CsNO2 in Amm2, no. 38 by vdW-DF3-opt2 => unit-cell volume (8 atoms) 158.6 Å³, volume per atom 19.83 Å³
ZnBe3Se4 in P-43m, no. 215 by r²SCAN => unit cell volume (Z = 1) 148.3 Å³
YCu2AlGa in I4mm, no. 107 by PBEsol => unit cell volume 168.0 Å³, number of formula units Z 2
Zr3CSbN in P-3m1 by r²SCAN => unit cell volume (12 atoms) 190.8 Å³
Cs2LiOCl in P4/mmm by PET-MAD-S 1.6 (machine-learned potential) => conventional cell volume (5 atoms) 135.8 Å³, volume per atom 27.16 Å³
CaAg2S4 in I41/a, no. 88 by r2SCAN+D3(BJ) => unit-cell volume (Z = 4) 581.3 Å³
HfTi2Sb in Cmcm by r²SCAN => volume of the conventional unit cell (16 atoms) 311.9 Å³
YSc2N3 in P-3m1, no. 164 by PET-OMat-S (machine-learned potential) => volume of the unit cell (Z = 1) 75.48 Å³
BaPbTi2O6 in P4/mmm, no. 123 by PBE => conventional cell volume 127.4 Å³, number of formula units Z 1
Al3InN4 in Pm-3m, no. 221 by r2SCAN+D3(BJ) => conventional cell volume 75.94 Å³, number of formula units Z 1
MgHf3O in Pm-3m by r2SCAN+rVV10 => unit cell volume 87.65 Å³, number of formula units Z 1, volume per atom 17.53 Å³
Yb in Fm-3m by revPBE+D3 => volume of the unit cell (4 atoms) 132.2 Å³
HfSi2 in Fm-3m by PET-MAD-S 1.6 (machine-learned potential) => unit cell volume 245.7 Å³, number of formula units Z 4, volume per atom 20.47 Å³
Hf2PtNiSn2 in R3m, no. 160 by MACE-MPA-0 (machine-learned potential) => volume of the conventional unit cell (hexagonal axes) 365.3 Å³, number of formula units Z 3
Nb2Te in P4/nmm, no. 129 by r2SCAN+D3(BJ)-ATM => conventional cell volume (6 atoms) 129.7 Å³
TiPd5 in Cmmm, no. 65 by r²SCAN => volume of the unit cell (12 atoms) 178.1 Å³